Formula  Symmetry  Theory  Result
La2O2Br  I4/mmm  r2SCAN+rVV10  cell volume V 216.0 Å³; number of atoms in the cell 10
Ir7Ni2  P-31m  PBEsol  cell volume V (Z = 1) 120.4 Å³; volume per atom 13.38 Å³
AgLa2O4  P2_1/c  r²SCAN  cell volume V (14 atoms) 217.4 Å³
GaCuSr  P6_3/mmc  r²SCAN  cell volume V 142.5 Å³; number of formula units Z 2; volume per atom 23.76 Å³
Zr9Mo4O3  P63/mmc  r²SCAN  cell volume V 550.7 Å³; number of atoms in the cell 32; volume per atom 17.21 Å³
CuPt-ordered In0.5Ga0.5P  R3m  PBEsol  cell volume V (hexagonal axes) 272.5 Å³; number of atoms in the cell 12
Ba2Ir3O8  C2/m  r²SCAN  cell volume V 393.1 Å³; number of formula units Z 2
Al3Ni8Mg7  C2/m  PBE  cell volume V 521.3 Å³; number of atoms in the cell 36; volume per atom 14.48 Å³
In2Na  I4/mmm  r²SCAN  cell volume V 156.1 Å³; number of atoms in the cell 6
half-Heusler BiPdSc  F-43m  LDA  cell volume V 256.5 Å³; number of atoms in the cell 12
PrBa2SbO6  R-3  PET-OMat-S+D3(BJ) (machine-learned potential)  cell volume V (hexagonal axes, Z = 3) 484.0 Å³; volume per atom 16.13 Å³
GeSi5  P2/c  MS2  cell volume V 245.3 Å³; number of atoms in the cell 12; volume per atom 20.44 Å³